{"compound": "In4Sb3P", "space_group": "P-43m", "method": "LDA", "conventional cell volume [Å³]": 250.6, "number of formula units Z": 1}
{"compound": "RhSn", "space_group": "P2_13", "method": "BEEF-vdW", "conventional cell volume [Å³]": 142.9, "number of atoms in the cell": 8, "volume per atom [Å³]": 17.86}
{"compound": "cubic GaV4S8", "method": "BLYP", "conventional cell volume [Å³]": 988.5, "number of formula units Z": 4}
{"compound": "ZrNbN2", "space_group": "P-6m2", "method": "LDA", "conventional cell volume [Å³]": 43.42, "number of atoms in the cell": 4}
{"compound": "BaSrCa2O8", "space_group": "C2/m", "method": "SevenNet-l3i5 (machine-learned potential)", "remark": "doubtful: it relaxed to a cell whose proportions differ from the given one's by over 8%", "conventional cell volume [Å³]": 357.6, "number of formula units Z": 2}
{"compound": "NaPtFeO3", "space_group": "Fddd", "method": "PBE+U", "conventional cell volume (Z = 16) [Å³]": 1137}
{"compound": "Cs2NaCrF6", "space_group": "Fm-3m", "method": "LDA+U", "conventional cell volume (40 atoms) [Å³]": 601.6, "volume per atom [Å³]": 15.04}
{"compound": "CaInSI", "space_group": "R3m", "method": "rVV10", "conventional cell volume (hexagonal axes, Z = 3) [Å³]": 382.9, "volume per atom [Å³]": 31.91}
{"compound": "Cd6Te5Se", "space_group": "Cm", "method": "r²SCAN", "conventional cell volume (24 atoms) [Å³]": 819.3}
{"compound": "RuCu4Zn5", "space_group": "Pmmm", "method": "r²SCAN", "conventional cell volume [Å³]": 126.5, "number of formula units Z": 1}
{"compound": "Ba2Bi2O7", "space_group": "C2/m", "method": "r²SCAN", "conventional cell volume (22 atoms) [Å³]": 477.3, "volume per atom [Å³]": 21.70}
{"compound": "TiCrC2", "space_group": "R3m", "method": "r²SCAN+rVV10", "conventional cell volume (hexagonal axes, 12 atoms) [Å³]": 109.9, "volume per atom [Å³]": 9.162}
{"compound": "BaSi2", "space_group": "R-3m", "method": "PET-OMAD-S (machine-learned potential)", "conventional cell volume (hexagonal axes, 9 atoms) [Å³]": 238.3}
{"compound": "TiCu5", "space_group": "F-43m", "method": "GGA-PBEsol", "conventional cell volume [Å³]": 296.1, "number of atoms in the cell": 24, "volume per atom [Å³]": 12.34}
{"compound": "TiVNb2O8", "space_group": "Immm", "method": "SevenNet-0 (machine-learned potential)", "conventional cell volume [Å³]": 279.8, "number of formula units Z": 2}
{"compound": "RbC8", "space_group": "P6/mmm", "method": "PET-MAD-S 1.6 (machine-learned potential)", "conventional cell volume [Å³]": 120.2, "number of atoms in the cell": 9}
{"compound": "PdSnTe", "space_group": "F-43m", "method": "SevenNet-l3i5 (machine-learned potential)", "conventional cell volume [Å³]": 297.6, "number of formula units Z": 4, "volume per atom [Å³]": 24.80}
{"compound": "KLiO", "space_group": "Pnma", "method": "HSE", "conventional cell volume (12 atoms) [Å³]": 181.3}
{"compound": "ZrMoO5", "space_group": "Pm", "method": "GGA-PBE", "conventional cell volume [Å³]": 98.35, "number of atoms in the cell": 7, "volume per atom [Å³]": 14.05}
{"compound": "Sn2GeSe6", "space_group": "C2/m", "method": "PET-OMAD-S+D3(BJ) (machine-learned potential)", "conventional cell volume [Å³]": 404.7, "number of atoms in the cell": 18}
{"compound": "Mn4FeIr3N", "space_group": "P4/mmm", "method": "r²SCAN", "conventional cell volume (9 atoms) [Å³]": 112.7, "volume per atom [Å³]": 12.52}
{"compound": "Ti2TaHfSi4", "space_group": "Pmmm", "method": "PET-OMat-S (machine-learned potential)", "conventional cell volume [Å³]": 126.3, "number of atoms in the cell": 8}
{"compound": "CdBeSeTe", "space_group": "P3m1", "method": "GGA-PBEsol", "conventional cell volume [Å³]": 99.47, "number of formula units Z": 1}
{"compound": "TlSr2YCu2O7", "space_group": "Pmm2", "method": "r²SCAN", "conventional cell volume (Z = 1) [Å³]": 173.2}
{"compound": "CClN", "space_group": "Imm2", "method": "rVV10", "conventional cell volume (Z = 2) [Å³]": 123.3}
{"compound": "CaPb2Sb2", "space_group": "R-3m", "method": "r²SCAN", "conventional cell volume (hexagonal axes, 15 atoms) [Å³]": 504.9}
{"compound": "HfZr3O8", "space_group": "I-42m", "method": "MACE-MPA-0 (machine-learned potential)", "conventional cell volume [Å³]": 559.4, "number of formula units Z": 4}
{"compound": "ordered Mg0.5Cd0.5GeBiAs", "space_group": "C2", "method": "PET-OMat-S (machine-learned potential)", "conventional cell volume [Å³]": 487.7, "number of atoms in the cell": 16, "volume per atom [Å³]": 30.48}
{"compound": "monoclinic NaSbS2", "space_group": "C2/c", "method": "r²SCAN", "conventional cell volume [Å³]": 388.3, "number of atoms in the cell": 16}
{"compound": "Sr2Ni3Si2", "space_group": "Pmma", "method": "r²SCAN", "conventional cell volume [Å³]": 265.7, "number of formula units Z": 2}
{"compound": "PbTiMoO6", "space_group": "P3", "method": "r²SCANh", "conventional cell volume (Z = 1) [Å³]": 124.6}
{"compound": "ZnSc8Hf6N15", "space_group": "R-3m", "method": "r²SCAN", "conventional cell volume (hexagonal axes, 90 atoms) [Å³]": 1055, "volume per atom [Å³]": 11.72}